Simulation summary

| Compound | Symmetry | Case | Method | Lattice thermal conductivity within one 100 nm grain (a) [W/(m K)] | Lattice thermal conductivity within one 100 nm grain (b) [W/(m K)] | Lattice thermal conductivity within one 100 nm grain (c) [W/(m K)] |
|---|---|---|---|---|---|---|
| tetragonal BiNiO6Ta | P4_2nm | at T = 300 K | r2SCAN+U | 5.7 | 5.7 | 4.3 |
| hexagonal Ce3CuGeS7 | P6_3 | at T = 300 K | DFT (r2SCAN) | 1.3 | 1.3 | 1.8 |
| Cd2Sn2Sb3P | C2 | at 600 K | r2SCAN+rVV10 | 1.1 | 1.2 | 1.1 |
| rhombohedral B2CoGaO6 | R-3 | at T = 300 K | r2SCAN+U | 16 | 16 | 13 |
| orthorhombic magnesium dititanate | Cmcm | at T = 300 K | DFT (r2SCAN) | 4.6 | 2.8 | 3.3 |
| monoclinic Au3P7Sn | P2_1/m | at T = 600 K | DFT (r2SCAN) | 0.55 | 0.64 | 0.56 |
| triclinic Cl2NbSe2 | P-1 | at T = 600 K | r2SCAN+rVV10 | 1.9 | 2.6 | 0.70 |
| NiScON | P4/mmm | at 300 K | DFT (r2SCAN) | 10 | 10 | 8.6 |
| orthorhombic strontium orthostannate | Pbam | at T = 600 K | DFT (r2SCAN) | 2.6 | 2.9 | 4.2 |
| PdSb2O6 | P42/mnm | at 300 K | DFT (r2SCAN) | 14 | 14 | 14 |
| monoclinic P4Si2Sr3 | C2/c | at T = 600 K | r2SCAN+rVV10 | 1.4 | 1.2 | 1.2 |
| Ca3GaN3 | Cmcm | at 600 K | DFT (r2SCAN) | 2.3 | 2.2 | 2.5 |